DFT results

NaClO3 (space group P213) (on the r2SCAN structure) was studied in RPA, where its binding energy per atom relative to free atoms equals 2.59 eV atom⁻¹. Within r2SCAN+rVV10, marcasite-type chromium diantimonide is found to have a binding energy per atom relative to free atoms of 3.20 eV atom⁻¹.